Computed values

## Ga1 In1 O6 V2 in P2/c, No. 13
r²SCAN+U results
volume of the unit cell: 912.8 Å³
number of formula units Z: 8
volume per atom: 11.41 Å³

## C$_{2}$H$_{5}$F$_{6}$N$_{2}$Bi in P2$_{1}$/c, No. 14
PET-MAD-S 1.6+D3(BJ) (machine-learned potential) results
unit-cell volume (64 atoms): 734.0 Å³
volume per atom: 11.47 Å³

## Cs1 K2 Li1 Sn4 in Cmcm, No. 63
DFT (r2SCAN) results
cell volume: 1258 Å³
number of formula units Z: 4
volume per atom: 39.32 Å³

## Hg5 Se1 Te4 in R3m, No. 160
DFT-PBEsol results
cell volume V (hexagonal axes): 1000 Å³
number of formula units Z: 3
volume per atom: 33.35 Å³

## In2AlP3 in P3m1
GFN1-xTB (tight binding) results
cell volume: 147.7 Å³
number of atoms in the cell: 6

## Ag2 S4 W1 in I$\bar{4}$2m, No. 121
optB88-vdW results
cell volume (Z = 2): 343.3 Å³

## NbCd2Ag in P4/mmm
r²SCAN+SOC results
volume of the unit cell: 74.52 Å³
number of atoms in the cell: 4
volume per atom: 18.63 Å³

## InAlAsP in P3m1
DFT (r2SCAN) results
unit cell volume: 97.00 Å³
number of formula units Z: 1
volume per atom: 24.25 Å³

## Cu16AlB15Se32 in I-4
r²SCANh results
volume of the unit cell (Z = 2): 2193 Å³

## PdCuIn4 in P4/mmm
DFT (r2SCAN) results
cell volume V (Z = 1): 127.7 Å³
volume per atom: 21.28 Å³

## Au1 Hf1 in P4/nmm, No. 129
LAK results
volume of the unit cell (4 atoms): 80.48 Å³
volume per atom: 20.12 Å³

## Bi2 Mg1 O6 in P4$_{2}$/mnm, No. 136
hybrid DFT (HSE06) results
cell volume V (18 atoms): 226.0 Å³
volume per atom: 12.55 Å³

## In4 Ni1 Pd1 in P4/mmm, No. 123
rMS-RPBEl results
cell volume V: 124.8 Å³
number of formula units Z: 1

## Ag2 Cu1 O4 P1 in P1, No. 1
hybrid DFT (HSE06) results
unit cell volume (8 atoms): 107.5 Å³

## Ni2PBr in P-4m2
PET-OMat-S (machine-learned potential) results
volume of the conventional unit cell: 70.13 Å³
number of formula units Z: 1

## antiperovskite Mn$_{3}$GaC
PET-OMat-S (machine-learned potential) results
volume of the unit cell (Z = 1): 54.98 Å³

## Ga2 Si1 Te1 in P$\bar{4}$m2, No. 115
DFT (r2SCAN) results
cell volume V: 103.0 Å³
number of atoms in the cell: 4

## Au1 Ga5 Te8 in P$\bar{4}$2m, No. 111
r²SCAN+rVV10 results
volume of the unit cell (14 atoms): 425.5 Å³

## willemite-type Zn$_{2}$GeO$_{4}$
DFT (r2SCAN) results
unit cell volume (hexagonal axes, Z = 18): 1673 Å³

## Ge2 Pd1 in Cmce, No. 64
DFT (r2SCAN) results
cell volume V: 417.4 Å³
number of atoms in the cell: 24

## Mn2Au2O5 in C2
r²SCAN+U results
volume of the unit cell: 445.3 Å³
number of formula units Z: 4

## Fe2 I8 Ir1 in Cm, No. 8
r²SCAN+U+rVV10 results
volume of the unit cell (22 atoms): 801.2 Å³

## BaHgSe2 in Pmc21
DFT (LDA) results
cell volume V: 465.8 Å³
number of atoms in the cell: 16

## B4 N5 Si1 in C2, No. 5
DFT-PBE results
cell volume V (40 atoms): 440.0 Å³

## Hf4 N5 Nb1 in R$\bar{3}$m, No. 166
DFT (r2SCAN) results
volume of the unit cell (hexagonal axes, 30 atoms): 342.9 Å³

## C1 O1 Sc2 in R$\bar{3}$m, No. 166
DFT (r2SCAN) results
cell volume V (hexagonal axes, 12 atoms): 143.6 Å³
volume per atom: 11.97 Å³

## Co1 Cu1 O6 Y2 in P2$_{1}$/m, No. 11
r²SCAN+U results
conventional cell volume (20 atoms): 211.6 Å³
volume per atom: 10.58 Å³

## Na3BiO4 in P2/c
DFT (r2SCAN) results
conventional cell volume: 207.2 Å³
number of atoms in the cell: 16

## Ge1 In2 Sb2 Te7 in P3m1, No. 156
DFT (LDA) results
cell volume V: 348.6 Å³
number of atoms in the cell: 12

## C$_{6}$H$_{8}$FNS$_{2}$ in P4$_{1}$, No. 76
r²SCAN+D3(BJ) results
unit cell volume (72 atoms): 699.0 Å³
volume per atom: 9.708 Å³

## Cl1 Sc1 Se1 in Pmmn, No. 59
PET-OMat-S+D3(BJ) (machine-learned potential) results
unit-cell volume (Z = 2): 145.8 Å³

## Be1 O4 W1 in F$\bar{4}$3m, No. 216
DFT (r2SCAN) results
cell volume: 476.4 Å³
number of formula units Z: 4